DFT results

crystal, space group, case, functional, result
rhombohedral BaMg2Zn2Ge2, No. 166, -, DFT (r2SCAN), cell parameter a 4.482 Å; c 26.31 Å
hexagonal Y5NiPb3, No. 193, -, DFT (r2SCAN), imaginary dielectric function ε2 (interband only) at 3 eV 11; imaginary dielectric function ε2 (interband only) at 5 eV 9.7
tetragonal CuGa2S4, No. 111, "(111) slab, CuGa2 termination above 3 S and, on the other side, S termination above 3 S", DFT (r2SCAN), average surface energy 0.38 J m-2; average isotropic surface stress (positive = tensile) 0.0 N/m
cubic Cd2C, No. 225, -, DFT (LDA), electronic density of states near the Fermi level (within about 0.4 eV) 0.129 states/eV per atom; maximum zone-centre vibrational frequency of the computational cell 388.3 1/cm
monoclinic ZrMoWO8, No. 8, "+1.5% uniaxial strain along [010], other dimensions held", GW (G₀W₀@HSE06), calculated lowest direct bandgap 5.033 eV
monoclinic La3Au4Zn7, No. 12, -, DFT (r2SCAN), G-modulus 27.5 GPa; E 74.7 GPa; transverse contraction ratio 0.36; density 9.83 g/cm^3; bulk modulus −V(∂P/∂V) 86.5 GPa; elastic anisotropy (universal index) 0.52
orthorhombic Sc4Bi3Se, No. 65, -, r2SCAN+rVV10, NN Sc–Se separation 2.85 Å; NN Sc–Bi separation 2.93 Å
Sr6ZnOs2O12, C2/m, -, r2SCAN shifted to the HSE06 gap, "n(589 nm, E ⊥ ab) 2.14; index of refraction along a at a wavelength of 589 nm 2.50; refractive index for 589 nm light polarised parallel to the b-axis 2.52"